bcc potassium metal was studied in r2SCAN, where its unit cell volume (2 atoms) equals 153.2 Å³.

Ca4ZnIn [P4/mmm] was studied in PBEsol, where its unit cell volume (Z = 1) equals 182.6 Å³.

Be4 C4 Mo1 Nb1 [P63/mmc, hexagonal] was studied in r2SCAN, where its volume of the conventional unit cell (Z = 2) equals 166.8 Å³.

F6 Ga1 U1 [Fm-3m, cubic] was studied in r2SCAN+U, where its volume of the conventional unit cell (32 atoms) equals 801.9 Å³ and its volume per atom equals 25.06 Å³.

Within r2SCAN+rVV10, Al3 F13 K2 Tl2 [P2/m, monoclinic] is found to have a volume of the conventional unit cell (20 atoms) of 279.2 Å³.

Within HSE06, Pt3ZnSb2 [Cmcm] is found to have a cell volume V of 462.6 Å³ and a number of formula units Z of 4.

Within AM05, Hg1 Ir1 Li2 [I4/mmm, tetragonal] is found to have a conventional cell volume (8 atoms) of 116.2 Å³.

Cu1 Rh1 W2 [I4/mmm, tetragonal] was studied in MACE-MPA-0 (machine-learned potential), where its cell volume equals 116.3 Å³ and its number of atoms in the cell equals 8.

CrB-type strontium monosilicide [Cmcm, orthorhombic] was studied in MACE-MPA-0 (machine-learned potential), where its unit cell volume equals 219.4 Å³ and its number of atoms in the cell equals 8.

Within GFN1-xTB (tight binding), ordered InP0.2As0.6Sb0.2 [R3m, rhombohedral] is found to have a unit-cell volume (hexagonal axes) of 867.6 Å³, a number of atoms in the cell of 30 and a volume per atom of 28.92 Å³.

Within r2SCAN+SOC, MoZrTa2Si2 [Fmm2] is found to have a unit cell volume of 392.3 Å³ and a number of atoms in the cell of 24.

Within r2SCAN+rVV10, KSr3SiCl3 [Pm-3m] is found to have a unit-cell volume of 239.7 Å³ and a number of atoms in the cell of 8.

Hf2 O6 Sn1 [Immm, orthorhombic] was studied in SevenNet-l3i5 (machine-learned potential), where its unit cell volume (18 atoms) equals 199.2 Å³.

Within r2SCAN, Sr2AcBiO6 [P21/c] is found to have a volume of the unit cell of 328.8 Å³, a number of formula units Z of 2 and a volume per atom of 16.44 Å³.

Li2ReO3 [C2/m] was studied in r2SCAN, where its unit-cell volume equals 206.2 Å³, its number of atoms in the cell equals 24 and its volume per atom equals 8.590 Å³.

Within PBEsol, Hg1 S4 Zn3 [Pm, monoclinic] is found to have a cell volume V of 164.8 Å³ and a number of formula units Z of 1.

Within r2SCAN, Cd2 Mn5 Te7 [R3m, rhombohedral] (remark: not the ground state) is found to have a unit-cell volume (hexagonal axes, 42 atoms) of 1392 Å³.

Within PBEsol, Ag1 Au1 Ni1 Sn2 [P3m1, trigonal] is found to have a unit cell volume (Z = 1) of 94.62 Å³.

Within PBEsol, RuNiSi2 [Pmn21] is found to have a unit cell volume (Z = 2) of 100.9 Å³.

Within MACE-MPA-0 (machine-learned potential), HfZr2VN2 [Amm2] is found to have a cell volume (Z = 2) of 175.2 Å³.

AgSnSi2Te4 [P2/m] was studied in PBEsol, where its cell volume V equals 200.5 Å³ and its number of formula units Z equals 1.

Within rigid-ion Morse (force field), Mg3 O7 Zn4 [R3m, rhombohedral] is found to have a cell volume (hexagonal axes) of 497.6 Å³ and a number of formula units Z of 3.

La5Cu4GaAl15 [I4] was studied in r2SCAN, where its conventional cell volume equals 988.0 Å³ and its number of formula units Z equals 2.

Ba1 Bi2 Fe3 Mn1 O10 Rb1 [Pmm2, orthorhombic] was studied in r2SCAN, where its volume of the unit cell (18 atoms) equals 240.7 Å³ and its volume per atom equals 13.37 Å³.